Simulation summary

In7AlSb8 in F-43m, interstitial Zn | the study of a defect (r2SCAN+rVV10, against HSE06's band edges) | E_f(defect) at E_F = (E_V + E_C)/2 for the most favorable chemical potentials 1.42 eV | energy to form the interstitial from its elemental reservoir at a mid-gap Fermi level 1.42 eV
Ag2Al2SeS3 in C2, Pd on Al's site | the study of a defect (r2SCAN, against HSE06's band edges) | E_f(defect) at E_F = (E_V + E_C)/2 for the most favorable chemical potentials 2.09 eV